{"compound": "Mg3ZnN", "space_group": "Pm-3m", "method": "PET-OMat-S (machine-learned potential)", "unit cell volume (5 atoms) [Å³]": 78.63}
{"compound": "Gd2AlBC2", "space_group": "#166", "method": "r2SCAN", "unit-cell volume (hexagonal axes, Z = 6) [Å³]": 514.8}
{"compound": "C16H14Cl2N2O2", "space_group": "#14", "method": "r2SCAN+rVV10", "volume of the unit cell (Z = 2) [Å³]": 709.2}
{"compound": "LaMgSnBi", "space_group": "#47", "method": "r2SCAN+rVV10", "cell volume (Z = 1) [Å³]": 111.6}